Calculated properties

## Hf<sub>3</sub>SSe<sub>3</sub>Te<sub>2</sub> (P3m1)
r²SCAN+D3(BJ) results
cell volume (Z = 1): 237.5 Å³
volume per atom: 26.39 Å³

## IrCo<sub>5</sub>Ag<sub>2</sub> (Amm2)
PBEsol results
volume of the unit cell (Z = 2): 202.3 Å³

## Si<sub>2</sub>Ge<sub>3</sub>C<sub>3</sub> (Cm)
BEEF-vdW results
volume of the unit cell (Z = 2): 224.1 Å³

## BaMnSb<sub>2</sub> (I4/mmm)
MACE-MPA-0 (machine-learned potential) results
volume of the conventional unit cell: 492.4 Å³
number of atoms in the cell: 16

## Ti<sub>3</sub>RuAg<sub>4</sub> (P4/mmm)
MACE-MPA-0 (machine-learned potential) results
volume of the unit cell: 133.6 Å³
number of formula units Z: 1

## ScAuGe (F-43m)
SCAN results
cell volume V (Z = 4): 236.5 Å³
volume per atom: 19.71 Å³

## Cs<sub>2</sub>CeAt<sub>6</sub> (P6<sub>3</sub>mc)
r²SCAN+rVV10 results
unit cell volume: 878.6 Å³
number of atoms in the cell: 18

## Sb<sub>4</sub>GaAlAs<sub>6</sub> (P3m1)
PBEsol results
cell volume V: 352.2 Å³
number of formula units Z: 1

## Cd<sub>2</sub>SeTe (I-42d)
r2SCAN results
volume of the unit cell: 510.4 Å³
number of formula units Z: 4
volume per atom: 31.90 Å³

## Cd<sub>5</sub>OS<sub>4</sub> (I-4m2)
r2SCAN results
volume of the unit cell: 463.0 Å³
number of formula units Z: 2

## Ta3WMo2 (P4/mmm)
LDA results
cell volume V: 96.57 Å³
number of atoms in the cell: 6

## selenium disulfide (P1)
HSE06+D3 results
volume of the unit cell: 182.4 Å³
number of formula units Z: 2

## ZnBe<sub>2</sub>SeS<sub>2</sub> (Cmc2<sub>1</sub>)
r²SCAN+rVV10 results
unit-cell volume (24 atoms): 401.5 Å³

## MgZnSe<sub>2</sub> (R-3m)
SevenNet-l3i5 (machine-learned potential) results
volume of the conventional unit cell (hexagonal axes): 242.5 Å³
number of formula units Z: 3

## Lu2Co9Pt7 (I4/mmm)
PBEsol results
unit cell volume (Z = 4): 965.5 Å³

## Ca<sub>2</sub>AuCu (Fm-3m)
SevenNet-l3i5 (machine-learned potential) results
unit cell volume: 375.4 Å³
number of atoms in the cell: 16